First-principles data

| crystal | space group | case | theory | remark | result |
|---|---|---|---|---|---|
| BaMg2BiSb | P3m1, trigonal | - | r²SCAN+rVV10 shifted to the HSE06 gap | - | computed onset above band gap 0.43 eV; onset of direct absorption at 10 per μm 2.03 eV; direct absorption at 589 nm 17 per μm; efficiency of an ideal solar cell 0.5 μm thick by direct absorption 20.3 % |
| LaCo2Ga | Pmma, orthorhombic | - | r²SCAN | - | quadrupole coupling size (Ga) 11.5 MHz; highest NQR line (Ga) 6.03 MHz |
| beta-Nb2C | - | - | r²SCAN | - | plasma frequency 3.04 eV; rms Fermi velocity 3.68 ×10⁵ m/s; resistivity times mean free path 20.7 ×10⁻¹⁶ Ω m²; lowest plasma frequency 2.91 eV; highest plasma frequency 3.30 eV; resistivity times mean free path along best axis 17.4 ×10⁻¹⁶ Ω m² |
| EuNi2Ga3 | Cmcm, orthorhombic | - | r²SCAN | - | nearest neighbours (Ni–Ga) 2.37 Å; nearest neighbours (Eu–Ga) 3.14 Å |
| La3Pt8Ag | R3m | - | r²SCAN | - | electrons per atom (filled shells, Ag 4d) 9.8; band centre from the Fermi level (filled shells, Ag 4d) -4.44 eV |
| C8H13NO3S | P2_1, monoclinic | - | HSE | - | computed band gap 6.53 eV |
| Rb3LaSm2Te6 | C2/m, monoclinic | - | r²SCAN+rVV10 | 4f levels left out | energy above hull 2 meV/atom; density 5.22 g/cm³ |
| SrCaP2 | P-62m, hexagonal | S_P, Wyckoff position 4h (1/3, 2/3, 0.31), at the chemical potential limit that most favours the defect | r²SCAN+rVV10 with HSE06 band edges | - | formation energy with Fermi level at valence band top (charge +1) 1.40 eV; formation energy with Fermi level at valence band top (charge 0) 1.54 eV; formation energy with Fermi level at valence band top (charge -1) 1.89 eV |
| CuAu-ordered GaAlN2 | P-4m2 | N on Al's site, in the growth that favours it most | r²SCAN with HSE06 band edges | - | formation energy with Fermi level at valence band top (charge +2) 5.98 eV; formation energy with Fermi level at valence band top (charge +1) 7.04 eV; formation energy with Fermi level at valence band top (charge 0) 9.33 eV; formation energy with Fermi level at valence band top (charge -1) 11.85 eV; formation energy with Fermi level at valence band top (charge -2) 15.88 eV |
| SrSc2TiO6 | P-3m1, trigonal | keeping the SrSc2HfO6 lattice | GGA-PBEsol | - | mean distance to the nearest neighbour 2.080 Å; mean distance from the Ti site to its 8 nearest neighbours 2.157 Å |
| CaPt2Ga2 | P4/nmm, tetragonal | - | r²SCAN | - | elastic constant (C11) 138 GPa; elastic constant (C12) 101 GPa; elastic constant (C13) 108 GPa; elastic constant (C33) 171 GPa; elastic constant (C44) 40.4 GPa; elastic constant (C66) 45.8 GPa |
| BiCoF6 | P-1, triclinic | - | r²SCAN+U | - | elastic constant (C45) -0.5 GPa; elastic constant (C46) -12.8 GPa; elastic constant (C56) -16.0 GPa |